Simulation summary

Sr2CaInN in #123, La_Sr, on 1 of 16 sublattice sites by vdW-DF2 (remark: doubtful: it includes the strain energy of another functional's geometry) => substitutional energy -0.9 eV